Computed values

PBEsol gives CaMg4Ir (space group Pmma) a magnetic moment per formula unit of 0.00 μB.

r²SCAN gives FeIrO4 (space group Cmmm) a magnetic moment per formula unit of 3.11 μB.

PW91 predicts that Mn6AuGaC2 (space group P4/mmm) (remark: another spin order may be lower) has a magnetic moment per formula unit of 14.81 μB.

r2SCAN+rVV10 predicts that Cs₃Ba₂NpSe₆ (space group C2/m) has a magnetic moment per formula unit of 0.00 μB.

rev-vdW-DF2+U gives CaNi₄O₈ (space group R3̄m) (remark: other calculations of this phase find no net moment) a magnetic moment per formula unit of 2.00 μB.

r²SCAN predicts that Sc₂TcBe (space group Fm3̄m) has a magnetic moment per formula unit of 0.00 μB.

TPSS predicts that La₂CrRu₃P₄ (space group P4̄m2) (remark: another spin order may be lower) has a magnetic moment per formula unit of 2.88 μB.

r²SCAN predicts that Mg₁₇InAl₁₁ (space group Cm) has a magnetic moment per formula unit of 0.00 μB.

RPBE predicts that L10 PdNi (space group P4/mmm) has a magnetic moment per formula unit of 1.11 μB.

HSE06 predicts that Sc₁₂Al₁₁SbN₂₄ (space group Pm) has a magnetic moment per formula unit of 0.00 μB.

PBE+D3(BJ) gives MoVSSe₃ (space group P3m1) (remark: another spin order may be lower) a magnetic moment per formula unit of 0.78 μB.

r²SCAN predicts that Ti3ZnO (space group Pm-3m) has a magnetic moment per formula unit of 0.00 μB.

r2SCAN+rVV10 predicts that LiNbRhGa (space group F4̄3m) has a magnetic moment per formula unit of 0.00 μB.

SCAN predicts that MnCoNiTl (space group F4̄3m) (remark: another spin order may be lower) has a magnetic moment per formula unit of 5.52 μB.

r²SCAN predicts that La₆PdGe₂ (space group P6̄2m) has a magnetic moment per formula unit of 1.9 μB.

r²SCAN predicts that Y₂MnO₂Se₂ (space group P4̄m2) has a magnetic moment per formula unit of 0.00 μB.

r²SCAN gives Cd₃Po₂Se (space group Imm2) a magnetic moment per formula unit of 0.00 μB.

r²SCAN predicts that NaFeS₂ (space group R3) has a magnetic moment per formula unit of 0.00 μB.

r2SCAN+U gives MgSc₂O₄ (space group P4₁22) a magnetic moment per formula unit of 0.00 μB.

r²SCAN gives YZrSn (space group P4/nmm) (remark: the magnetic order is undecided) a magnetic moment per formula unit of 0.14 μB.

r²SCAN predicts that Cr3SnN (space group Pm-3m) has a magnetic moment per formula unit of 0.00 μB.

r²SCAN predicts that Cu₂₅Al₇ (space group Fm3̄m) has a magnetic moment per formula unit of 0.00 μB.

r²SCAN gives HfVGe (space group I4/mmm) a magnetic moment per formula unit of 0.00 μB.

PBEsol gives Ba₄Ta₂O₉ (space group P3̄m1) a magnetic moment per formula unit of 0.00 μB.